DFT results

Formula	Space group	Theory	VRH shear modulus G [GPa]	E_VRH [GPa]	ΔE relative to C2/m [meV/atom]	νH	Longitudinal sound velocity vl (polycrystalline) [km/s]	Speed of sound (shear waves, polycrystal) [km/s]
Al3S4	P-43m	MACE-MPA-0 (machine-learned potential)	20.72	55.59	-9.31	0.341	6.000	2.945